Within r²SCAN with HSE06 band edges, Pm on Na's site in Na2BeSiO4 in P21/c (site 4e at 0.0 0.21 0.11) (remark: further charges may be stable) is found to have a number of unpaired electrons outside 4f shells in charge state +2 of 0.00 and a number of unpaired electrons outside 4f shells in charge state +1 of 1.
Tb on K's site in K2HfH6 in P-62m was studied in r²SCAN with HSE06 band edges, where its number of unpaired electrons outside 4f shells in charge state +2 equals 0.00, its number of unpaired electrons outside 4f shells in charge state +1 equals 1 and its number of unpaired electrons outside 4f shells in charge state -1 equals 1.
Within r²SCAN with HSE06 band edges, dysprosium-site thulium (TmDy) in Dy$_2$OS$_2$ in P2$_1$/c, monoclinic (4e (0.08, 0.14, 0.32)) is found to have a number of unpaired electrons outside 4f shells in charge state +1 of 1 and a number of unpaired electrons outside 4f shells in charge state 0 of 0.00.